Calculated properties

Y<sub>2</sub>CuGa<sub>2</sub>Ge (space group P-6m2, #187) by DFT-r2SCAN → colour parameter L* 72, CIELAB a* 3, b* 7, chroma (C*<sub>ab</sub>) 7
CsNiPdF<sub>5</sub> (space group Imma, #74) by r2SCAN+U → max. atomic-sphere spin moment m<sub>s</sub> 1.74 μ_B, avg. spin splitting (VBM − 1 eV to VBM) 0.015 eV, average spin splitting in the lowest 1 eV of unoccupied states 0.030 eV, ΔE (lowest non-altermagnetic order minus lowest altermagnetic order) 1.0 meV per magnetic atom
C<sub>9</sub>H<sub>11</sub>ClN<sub>2</sub>O (space group P-1, #2) by r2SCAN+rVV10 → calculated smallest direct gap 2.99 eV
PdPtBr<sub>6</sub> (space group P-31m, #162) by r2SCAN+rVV10 → Bader partial charge averaged over Pd sites 0.64 e, Bader partial charge averaged over Pt sites 0.65 e, Bader partial charge averaged over Br sites -0.22 e
Ba<sub>2</sub>OS (space group Pnma, #62) by r2SCAN+rVV10 → modulus of the sulfur nuclear quadrupole coupling e²Qq/h 2.77 MHz, highest NQR transition frequency for S 1.52 MHz
CaSc<sub>2</sub>Zn<sub>3</sub> (space group P4/mmm, #123) by DFT-r2SCAN → bulk modulus B<sub>0</sub> 63 GPa
Ga7RhO11F2 (space group C2/m) by r2SCAN+rVV10 → density ρ 5.99 g/cm3, energy above the convex hull of competing phases 32 meV per atom, cohesive energy (E<sub>coh</sub>) 4.90 eV/atom
La<sub>2</sub>Ni<sub>3</sub>GaSi<sub>4</sub> (space group P-4m2, #115) by DFT-r2SCAN → modulus of the gallium nuclear quadrupole coupling e²Qq/h 20.4 MHz, highest NQR transition frequency for Ga 10.2 MHz
Ga2MoO6 (space group P42/mnm) by r2SCAN+U+rVV10 → shear modulus 105 GPa, elastic modulus (E) 272 GPa
HfNbAu<sub>6</sub> (space group C2/m, #12) by DFT-r2SCAN → plasma frequency ω<sub>p</sub> 4.06 eV, rms electron group velocity at E<sub>F</sub> 4.60 ×10⁵ m/s, product of resistivity and mean free path 14.8 ×10⁻¹⁶ Ω m², ω<sub>p</sub>,min 3.90 eV, largest principal value of ω<sub>p</sub> 4.23 eV, resistivity–mean free path product along the best axis 13.8 ×10⁻¹⁶ Ω m²
Cs<sub>2</sub>KVF<sub>6</sub> (space group R-3m, #166) by r2SCAN+U and HSE06 → static k value 6.8
La2Ag2Sn (space group P4/mbm) by DFT-r2SCAN → R at λ = 450 nm 49 %, R at λ = 550 nm 52 %, R at λ = 633 nm 53 %, R at λ = 650 nm 54 %
CoTaTe<sub>2</sub> (space group P3m1, #156) by r2SCAN+rVV10 → first-neighbor distance r(Co–Ta) 2.44 Å, first-neighbor distance r(Co–Te) 2.52 Å
SiP (space group R3m) by r2SCAN+rVV10 → density of states effective mass for electrons 1.2 m0, effective density of states in the conduction band at 300 K 3.5e+19 cm^-3, E<sub>CB2</sub> − E<sub>CB1</sub> 0.75 eV, hole effective mass 0.43 m0, valence band DOS mass 1.0 m0, effective density of states in the valence band at 300 K 2.6e+19 cm^-3
Cu<sub>2</sub>MnGe (space group P4/mmm, #123) by DFT-r2SCAN → unscreened Drude plasma frequency ħω_p 4.79 eV, lowest of the three principal unscreened plasma energies 4.32 eV, lowest plasmon excitation energy 16.72 eV, Q<sub>LSP</sub> (−ε′/ε″) at 633 nm 0.17, absorptance averaged over the solar spectrum in the opaque limit 37 %, fraction of daylight transmitted by a 10-nm-thick film 22 %
V<sub>3</sub>O<sub>5</sub>F (space group Amm2, #38) by r2SCAN+U → E<sub>f</sub> -2.60 eV/atom
Cu<sub>2</sub>Ge<sub>3</sub>Te<sub>4</sub> (space group C2/m, #12) by r2SCAN+rVV10 shifted to the HSE06 gap → long-wavelength limit of the optical refractive index n<sub>∞</sub> 5.87, high-frequency dielectric constant 34.5, refractive index at 589 nm 4.77, optical anisotropy Δn in the long-wavelength limit 1.932, optical birefringence at 589 nm 1.585, direct absorption onset at α = 1 μm⁻¹ 0.97 eV
(001)-oriented BaIr<sub>2</sub>P<sub>2</sub> surface (space group I4/mmm, #139) by DFT-r2SCAN → surface energy per unit area 0.67 J/m^2
CaCu<sub>3</sub>(P<sub>2</sub>O<sub>7</sub>)<sub>2</sub> (space group P2<sub>1</sub>/c, #14) by DFT-HSE06 → size of the largest magnetic moment inside any copper atomic sphere 0.81 μ_B
CuZn<sub>3</sub>InS<sub>5</sub> (space group P1, #1), vacant indium site (Va<sub>In</sub>), site 1a at 0.5 0.06 0.8, in the growth that favours it most by r2SCAN with HSE06 band edges (remark: further charges may be stable) → formation energy for E<sub>F</sub> in the middle of the band gap 1.76 eV
Sr<sub>2</sub>ZnAl (space group R3m, #160) by r2SCAN+rVV10 → plasma frequency ω<sub>p</sub> 3.46 eV, rms electron group velocity at E<sub>F</sub> 4.45 ×10⁵ m/s, product of resistivity and mean free path 20.0 ×10⁻¹⁶ Ω m², ω<sub>p</sub>,min 3.37 eV, largest principal value of ω<sub>p</sub> 3.62 eV, resistivity–mean free path product along the best axis 16.6 ×10⁻¹⁶ Ω m²
galena (lead(II) sulfide) (space group Fm-3m, #225), neutral vacant lead site (Va<sub>Pb</sub>), Pb-rich by r2SCAN+rVV10 → E<sub>f</sub> (unrelaxed) 2.40 eV, total magnetic moment change ΔM 0.0 μ_B
Ca<sub>2</sub>MgScS<sub>4</sub> (space group P2/m, #10) by DFT-r2SCAN → orbital-resolved DOS at E<sub>F</sub> for Ca 3d (eV⁻¹ per Ca atom) 0.28, orbital-resolved DOS at E<sub>F</sub> for Sc 3d (eV⁻¹ per Sc atom) 1.41, orbital-resolved DOS at E<sub>F</sub> for S 3p (eV⁻¹ per S atom) 0.033
Sc<sub>2</sub>MgTiN (space group P4/mmm, #123) by DFT-r2SCAN → R at λ = 450 nm 44 %, R at λ = 550 nm 50 %, R at λ = 633 nm 47 %, R at λ = 650 nm 47 %
MgCu<sub>2</sub>ZnGa<sub>2</sub> (space group P-3m1, #164) by DFT-r2SCAN → c-axis resistivity–mean free path product 8.892 10⁻¹⁶ Ω m²
K2Hg2(SO3)Cl4 (space group P21/m) by DFT-r2SCAN → S 3p orbital occupancy per atom 1.9, occupied S 3p band centre relative to the VBM -6.58 eV, Cl 3p orbital occupancy per atom 5.6, occupied Cl 3p band centre relative to the VBM -2.06 eV
La<sub>2</sub>Pt<sub>4</sub>InSb<sub>3</sub> (space group P-4m2, #115) by DFT-r2SCAN → volume-normalized absorption cross section of a small nanosphere in water (400–700 nm) 18 μm²/μm³, volume-normalized absorption cross section of a small nanosphere in water (700–1350 nm) 7.8 μm²/μm³
Hf<sub>3</sub>AlN (021)/CuBS<sub>2</sub> (101) by r2SCAN+rVV10 (remark: this method failed a lab check: work of separation) → work of separation W<sub>sep</sub> 2.56 J/m^2
Pd<sub>5</sub>Ga (space group P-62m, #189) by PET-MAD-S 1.6 (machine-learned potential) → polycrystalline shear modulus in the Voigt-Reuss-Hill approximation 26.04 GPa, Young's modulus E in the Hill approximation 74.08 GPa, elastic stiffness coefficient c<sub>11</sub> 197.1 GPa, elastic stiffness coefficient c<sub>12</sub> 153.9 GPa, elastic stiffness coefficient c<sub>13</sub> 122.6 GPa, elastic stiffness coefficient c<sub>33</sub> 235.3 GPa
CaNiCu<sub>11</sub> (space group C2/m, #12) by DFT-r2SCAN → EFG tensor eigenvalue V<sub>zz</sub> for Ca -0.57 ×10²¹ V/m², η<sub>Q</sub>(Ca) 0.51, modulus of the calcium nuclear quadrupole coupling e²Qq/h 0.560 MHz, highest NQR transition frequency for Ca 0.117 MHz, EFG tensor eigenvalue V<sub>zz</sub> for Ni -2.48 ×10²¹ V/m², η<sub>Q</sub>(Ni) 0.83
tetragonal strontium nickel tungstate, +2% uniaxial strain along [001], other dimensions held by DFT-r2SCAN (remark: doubtful) → electron effective mass m* 0.87 m0
LaTaO4 (space group Cmc21), V on Ta's site by r2SCAN with HSE06 band edges (remark: The perfect crystal gains by a distortion that a defect or a carrier set off in the larger supercell, so it is probably unstable at 0 K, and these numbers are for the undistorted form) → N<sub>unpaired</sub> (q = -3) 3